First-principles data

Calculations on C10H18CdO9 (C2/c) with r2SCAN+rVV10 yield a heat of formation of -0.68 eV per atom.
Calculations on AgPt2Sc (I4/mmm) with rev-vdW-DF2 yield a density of states N(E) averaged over approximately EF ± 0.2 eV of 0.356 states/eV per atom and an average Fermi velocity of 6.109 10⁵ m/s.
With DFT-r2SCAN, we obtain for Ni6MgP4 (P-6m2) a wavelength of the dip in R(λ) of 470 nm and a R at the reflectance dip of 39 %.
Calculations on CuAgS2 (P21/c) with DFT-PBEsol yield a heat of formation of -0.09 eV per atom.
With DFT-r2SCAN, we obtain for SnCuBiS4 (Imma) an incompressibility of 68 GPa.
With r2SCAN+rVV10, we obtain for NiVTe5 (Cmcm) an absolute local spin moment on V including SOC of 0.95 Bohr magnetons.
Calculations on conduction electrons in InZn2CuSe4 (I-42m) with r2SCAN+SOC (remark: The undoped crystal's own electrons and holes change the coefficient by 10 μV/K or more up to 10¹⁸ per cm³ at 900 K, and the second set's often at heavier doping and lower temperature too. Those values hang on the gap, and on giving electrons and holes the same relaxation time. r2SCAN usually makes a gap too narrow. HSE06 gives these bands a gap of 1.37 eV) yield an absolute Seebeck coefficient S(T = 600 K) at doping level N = 1e+18 cm⁻³ of -285 μV K⁻¹ and an absolute Seebeck coefficient S(T = 600 K) at doping level N = 1e+19 cm⁻³ of -121 μV K⁻¹.
Calculations on ordered Mg3As1.5P0.5 (P42/nmc) with Boltzmann equation in r2SCAN+rVV10 yield a relative coherence contribution to the lattice thermal conductivity at room temperature (BTE, r2SCAN) of 7.78 %, a r2SCAN Boltzmann-transport lattice thermal conductivity anisotropy (highest/lowest direction) at room temperature of 1.05, a lattice thermal conductivity along the least conductive direction at room temperature (BTE, r2SCAN) of 3.47 W m-1 K-1, a ⟨Γ/ω⟩ (phonon BTE, r2SCAN, 300 K) of 1.73 % and an average κL at room temperature (BTE, r2SCAN) of 3.53 W m-1 K-1.
Calculations on Tc2EuO8 (P-3m1) with DFT-HSE06 yield a computed band gap of 0.45 eV.
Calculations on InYBi2O6 (Pc) (+2.4% equibiaxial strain in (001), other strain components zero) with DFT-PBEsol (remark: doubtful) yield a mh* (harmonic average over directions) of 2.048 m_0.
Calculations on cesium fluoride (100) on aluminum phosphide (110) with r2SCAN+rVV10 yield a separation work of 0.49 J m-2, a shortest interfacial contact distance of 1.71 Å and an interfacial dipole energy of -1.72 eV.
Calculations on tantalum(110) on copper indium oxide (01-12) with r2SCAN+rVV10 yield a shortest interfacial contact distance of 2.04 Å and an interfacial dipole energy of 0.83 eV.
Calculations on Co2Nb2Y (I4/mmm) with DFT-r2SCAN yield an incompressibility of 139 GPa.
Calculations on Fm-3m HoAs(100) on I4mm BaSrTi2O6(110) [perovskite (100)] with r2SCAN+rVV10 yield a shortest interfacial contact distance of 2.36 Å and an interfacial dipole energy of -0.169 eV.
Calculations on VS (Cmcm) with DFT-r2SCAN yield a vibrational Helmholtz energy A_vib at 50 K of 45 meV/atom, a vibrational Helmholtz energy A_vib at 100 K of 44 meV/atom, a vibrational Helmholtz energy A_vib at 200 K of 32 meV/atom, a vibrational Helmholtz energy A_vib at 298 K of 12 meV/atom, a vibrational Helmholtz energy A_vib at 600 K of -92 meV/atom and a vibrational Helmholtz energy A_vib at 1000 K of -288 meV/atom.
Calculations on Ru3Ga (I4/mmm) with DFT-PBEsol yield a computed band gap of 0.00 eV.